DFT results

| crystal | symmetry | functional | volume of the unit cell (Z = 4) [Å³] | volume per atom [Å³] |
|---|---|---|---|---|
| AgInSb | Ima2, no. 46 | r2SCAN | 283.2 | 23.60 |